Calculated properties

Crystal & Space group & Functional & Result \\
\hline
Cl6CsFeY & C2, No. 5 & r2SCAN+U+rVV10 & nearest neighbours (Fe–Cl) 2.49 Å; nearest neighbours (Y–Cl) 2.62 Å; nearest neighbours (Cs–Cl) 3.43 Å \\
Sc9Te2 & Cmc21, No. 36 & r²SCAN & nearest neighbours (Sc–Te) 2.94 Å; nearest neighbours (Sc–Sc) 2.99 Å \\
Co2CrTe6 & R3, No. 146 & r²SCAN & nearest neighbours (Co–Te) 2.54 Å; nearest neighbours (Cr–Te) 2.69 Å \\
Au2B2Se3S & C2 & r²SCAN & nearest neighbours (B–S) 1.95 Å; nearest neighbours (B–Se) 2.09 Å; nearest neighbours (Au–S) 2.48 Å \\
K2InCl4F & P4/mmm & r2SCAN+rVV10 & nearest neighbours (In–F) 2.11 Å; nearest neighbours (In–Cl) 2.49 Å; nearest neighbours (K–Cl) 3.29 Å \\
Mg3BN3 (magnesium boron nitride) & P63/mmc, No. 194 & r²SCAN & nearest neighbours (B–N) 1.34 Å; nearest neighbours (Mg–N) 2.04 Å \\
C16H26N2S2 & P-1 & r2SCAN+rVV10 & nearest neighbours (C–H) 1.09 Å; nearest neighbours (C–C) 1.37 Å; nearest neighbours (C–N) 1.42 Å; nearest neighbours (C–S) 1.73 Å \\
Co3RuS8 & R-3, No. 148 & r²SCAN & nearest neighbours (S–S) 2.09 Å; nearest neighbours (Co–S) 2.32 Å; nearest neighbours (Ru–S) 2.35 Å \\
C3N3Cl3 (2,4,6-trichloro-1,3,5-triazine) & C2/c, No. 15 & r2SCAN+rVV10 & nearest neighbours (C–N) 1.33 Å; nearest neighbours (C–Cl) 1.71 Å \\
Ca2Pd6B & Fm-3m & r²SCAN & nearest neighbours (Pd–B) 2.12 Å; nearest neighbours (Ca–Pd) 2.94 Å \\
CrNa3O8Tl3 & R-3m, No. 166 & r²SCAN & nearest neighbours (Cr–O) 1.95 Å; nearest neighbours (Tl–O) 2.26 Å; nearest neighbours (Na–O) 2.41 Å \\
OSeTl4 & P21/m, No. 11 & r2SCAN+rVV10 & nearest neighbours (Tl–O) 2.28 Å; nearest neighbours (Tl–Se) 2.94 Å \\
LaAgAl3 & Cmcm & r²SCAN & nearest neighbours (Ag–Al) 2.54 Å; nearest neighbours (La–Al) 3.27 Å \\
C18H26CuN4O8S2 & P-1 & r2SCAN+rVV10 & nearest neighbours (N–H) 1.02 Å; nearest neighbours (H–C) 1.08 Å; nearest neighbours (C–O) 1.26 Å; nearest neighbours (N–C) 1.32 Å; nearest neighbours (C–C) 1.38 Å; nearest neighbours (O–S) 1.45 Å \\
CuGe4Ni2O12 & P-1, No. 2 & r2SCAN+U & nearest neighbours (Ge–O) 1.73 Å; nearest neighbours (Cu–O) 1.84 Å; nearest neighbours (Ni–O) 1.99 Å \\
Co3Y5 & I4/mcm, No. 140 & r²SCAN & nearest neighbours (Co–Co) 2.17 Å; nearest neighbours (Y–Co) 2.90 Å \\